First-principles data

MgMn6(PO4)6 in P1 was studied in r²SCAN+U, where its magnetic moment equals 0.00 μB/atom.
Within r²SCAN+SOC, Sr2CaRuO6 in I4/m is found to have a magnetic moment of 0.20 μB/atom.
Within DFT (r2SCAN), Ba2YbNbO6 in Fm-3m is found to have a magnetic moment of 0.10 μB/atom.
orthorhombic NiMnCu4Ge2S8 in Amm2, #38 was studied in hybrid DFT (HSE06), where its magnetic moment equals 0.44 μB/atom.
tetragonal Pt6CoMo in P4/mmm, #123 was studied in DFT (r2SCAN) (remark: not the ground state), where its magnetic moment equals 0.00 μB/atom.
Within r²SCAN+D4, orthorhombic YbS2 in Fddd, #70 (remark: the magnetic order is undecided) is found to have a magnetic moment of 0.16 μB/atom.
cubic GaPdRhMn in F-43m, #216 was studied in hybrid DFT (HSE06), where its magnetic moment equals 1.26 μB/atom.
orthorhombic PtNO2F6 in Cmmm, #65 (-1.6% uniaxial strain along [010]) was studied in HSE06+D3(BJ), where its magnetic moment equals 0.10 μB/atom.
Ni8Au in I4/mmm was studied in DFT (r2SCAN), where its magnetic moment equals 0.65 μB/atom.
Within DFT (r2SCAN), half-Heusler RuNbSb in F-43m, #216 is found to have a magnetic moment of 0.00 μB/atom.
Ta10CoIr in C2/m was studied in r²SCAN+rVV10, where its magnetic moment equals 0.07 μB/atom.
Within DFT (r2SCAN), tetragonal ReK3ClF6 in P4/mbm, #127 is found to have a magnetic moment of 0.27 μB/atom.
tetragonal TaK2F6 in P4_2/mnm, #136 was studied in DFT (r2SCAN), where its magnetic moment equals 0.11 μB/atom.
monoclinic NiSc2GeSi in C2/m, #12 was studied in DFT (r2SCAN), where its magnetic moment equals 0.12 μB/atom.
orthorhombic IrCo2Zr2 in Immm, #71 was studied in DFT (r2SCAN), where its magnetic moment equals 0.00 μB/atom.
Within DFT (r2SCAN), schreibersite (NiFe2P) is found to have a magnetic moment of 1.20 μB/atom.
orthorhombic NiMn5V6 in Immm, #71 was studied in DFT (r2SCAN), where its magnetic moment equals 0.08 μB/atom.
Within r²SCAN+U, Sr3NiInO6 in C2/c is found to have a magnetic moment of 0.09 μB/atom.
monoclinic Ta5Se8 in C2/m, #12 was studied in DFT (r2SCAN), where its magnetic moment equals 0.00 μB/atom.
rhombohedral Mn2Cs3I8 in R-3m, #166 was studied in r²SCAN+U+rVV10, where its magnetic moment equals 0.69 μB/atom.
monoclinic GaAgGe2Se6 in Cc, #9 was studied in r²SCAN+rVV10, where its magnetic moment equals 0.00 μB/atom.
Within DFT (r2SCAN), Y2MnRu3 in P63/mmc is found to have a magnetic moment of 0.40 μB/atom.
BaMnO3 in P63cm was studied in r²SCAN+U, where its magnetic moment equals 0.00 μB/atom.
tetragonal CoFe4 in I4/m, #87 was studied in DFT (r2SCAN), where its magnetic moment equals 2.49 μB/atom.
orthorhombic SnZn3Se5 in Pmma, #51 was studied in r²SCAN+rVV10, where its magnetic moment equals 0.00 μB/atom.
triclinic Cs5KCd2O10N2 in P-1, #2 was studied in DFT (r2SCAN), where its magnetic moment equals 0.00 μB/atom.
Hf2TaC3 in P63/mmc was studied in DFT (r2SCAN), where its magnetic moment equals 0.00 μB/atom.
Within DFT (r2SCAN), tetragonal Ga3Cr4V2N3 in I4mm, #107 is found to have a magnetic moment of 0.00 μB/atom.
orthorhombic Cu2PdSb2 in Pmn2_1, #31 was studied in DFT-PBEsol, where its magnetic moment equals 0.00 μB/atom.
Within r²SCAN+rVV10, tetragonal Li8Zn4GaGe2VS16 in I-4, #82 is found to have a magnetic moment of 0.00 μB/atom.
Within DFT (r2SCAN), tetragonal Gd3Si2 in P4/mbm, #127 is found to have a magnetic moment of 4.76 μB/atom.
Pd2Co3Pt2Ni in I-4m2 (-1.5% biaxial strain in the (100) plane) was studied in DFT (r2SCAN), where its magnetic moment equals 1.10 μB/atom.